Simulation summary

L12 AuAg$_{3}$ was studied in r2SCAN, where its volume of the conventional unit cell equals 69.24 Å³ and its number of atoms in the cell equals 4.

Within HSE06, Cu$_{2}$GeTeS$_{2}$ (Imm2) is found to have a cell volume V (Z = 2) of 255.0 Å³.

Cd$_{3}$GeN (Pm-3m) was studied in r2SCAN, where its cell volume equals 95.48 Å³ and its number of formula units Z equals 1.

Within r2SCAN, SrPd$_{5}$Ge$_{2}$ (Immm) is found to have a unit cell volume (16 atoms) of 286.2 Å³.